HfTi3Mn3Ir (space group Pmmm)
functional: DFT (PBEsol)
mean interatomic distance between titanium and its 8 nearest neighbouring atoms: 2.607 Å